compound, space group, method, remark, result
BiMnVO5, "P-1, #2", r²SCAN+U, -, total magnetic moment 0.00 μB/formula unit
Sr3YAlNb4SiO14, P21, DFT-r2SCAN, -, total magnetic moment per formula unit 0.00 Bohr magnetons
CaPtP, "Pmc2_1, #26", DFT-r2SCAN, -, net magnetic moment 0.00 μB per formula unit
Fe2BiAsO6, "R3, #146", DFT-PBEsol, another spin order may be lower, magnetic moment per formula unit 6.0 μB
BaCu(CO3)2, "P-1, #2", DFT-r2SCAN, -, net moment per formula unit 0.00 μB
Cs2AgMnCl6, "P4/mmm, #123", r²SCAN+U+rVV10, -, magnetic moment 4.01 μB per formula unit
Sr3Ga3Ge2TaO14, P321, DFT-HSE06, -, magnetic moment 0.00 μB per formula unit
NaPuCO5, "P6_3/mmc, #194", DFT-HSE06, other calculations of this phase find no net moment, magnetic moment 3.00 μB per formula unit
Co3Ge, Pm-3m, OFR2, -, net moment 3.12 μB/formula unit
PdCu3, "P6_3/mmc, #194", DFT-r2SCAN, -, magnetic moment per formula unit 0.00 μB
WSb2O6, "Fmm2, #42", DFT-r2SCAN, -, total magnetic moment 0.00 μB per formula unit
La15YMg4, "P4/mmm, #123", DFT-r2SCAN, -, total magnetic moment 0.00 μB/formula unit
B2 FeRh, Pm-3m, DFT-r2SCAN, -, total magnetic moment per formula unit 4.4 μB
CuTa2O6, "Pmmm, #47", r²SCAN+U, -, magnetic moment per formula unit 0.50 μB
Pd8Ag, "I4/mmm, #139", DFT-r2SCAN, -, magnetic moment 1.85 μB per formula unit
SrHfPtAu2, "Cmcm, #63", DFT-r2SCAN, -, net moment 0.00 μB/formula unit